DFT results

[GFN1-xTB (tight binding)] 2H-WS₂ (#194), +1.5% equibiaxial strain in (0001): lowest q = 0 optical phonon frequency ν_opt (minus sign if imaginary) = 21.85 1/cm
[PET-OMat-S (machine-learned potential)] Al4Te3 (R-3m): lowest q = 0 optical phonon frequency ν_opt (minus sign if imaginary) = 61.23 1/cm
[PET-OMAD-S (machine-learned potential)] MgPb2S2Se (I4/mmm): lowest q = 0 optical phonon frequency ν_opt (minus sign if imaginary) = 33.20 1/cm
[GGA-PBEsol] CuPd₂Sb (#156): lowest q = 0 optical phonon frequency ν_opt (minus sign if imaginary) = 67.62 1/cm
[PET-OMAD-S (machine-learned potential)] A15 V3Sn (Pm-3n): lowest q = 0 optical phonon frequency ν_opt (minus sign if imaginary) = 91.42 1/cm
[PET-OMAD-S (machine-learned potential)] Mo₃Ag (#123): lowest q = 0 optical phonon frequency ν_opt (minus sign if imaginary) = 144.8 1/cm
[PBEsol+D3(BJ)] half-Heusler AlLiSi, ε_biax = +2% in the (110) plane, all other strains zero: lowest q = 0 optical phonon frequency ν_opt (minus sign if imaginary) = 339.6 1/cm
[PET-OMat-S (machine-learned potential)] MgSc4CdAl2 (R-3m): lowest q = 0 optical phonon frequency ν_opt (minus sign if imaginary) = 88.20 1/cm